{"formula": "Fe1 Si1 Zr1", "sg": "P4/nmm", "xc": "r²SCAN", "cell volume V (Z = 2) [Å³]": 93.78}
{"formula": "C1 Na1", "sg": "I41/acd", "xc": "PBEsol", "cell volume V [Å³]": 564.0, "number of atoms in the cell": 32}
{"formula": "S4 Sn1 Te1", "sg": "P-1", "xc": "HSE06+D3", "cell volume V (6 atoms) [Å³]": 146.3}
{"formula": "Hg4 S3 Te1", "sg": "Pmn21", "xc": "HSE06+D3", "cell volume V (16 atoms) [Å³]": 429.8, "volume per atom [Å³]": 26.86}
{"formula": "Ru4 Ta1", "sg": "I4/m", "xc": "MACE-MPA-0 (machine-learned potential)", "cell volume V [Å³]": 147.0, "number of formula units Z": 2}
{"formula": "Cu1 Rb1 Te1", "sg": "P63/mmc", "xc": "r²SCAN", "cell volume V (Z = 2) [Å³]": 185.8}
{"formula": "Ag2 Co1 Cu1 N2 Pb4", "sg": "I4/mmm", "xc": "r²SCAN", "remark": "doubtful: two programs disagree under PBEsol", "cell volume V (20 atoms) [Å³]": 403.0}
{"formula": "Ba1 P2 Pd3", "sg": "C2/m", "xc": "r²SCAN", "cell volume V (24 atoms) [Å³]": 443.0}
{"formula": "Ir1 O4 Rh1", "sg": "Cmmm", "xc": "MACE-MPA-0 (machine-learned potential)", "cell volume V (12 atoms) [Å³]": 132.4, "volume per atom [Å³]": 11.04}
{"formula": "Co4 Pd3", "sg": "Immm", "xc": "PBEsol", "cell volume V (Z = 2) [Å³]": 173.4}
{"formula": "As1 In2 P1", "sg": "P-3m1", "xc": "PBEsol", "cell volume V [Å³]": 349.1, "number of formula units Z": 4}
{"formula": "Nb1 V5", "sg": "P-3m1", "xc": "PBEsol", "cell volume V [Å³]": 82.94, "number of atoms in the cell": 6}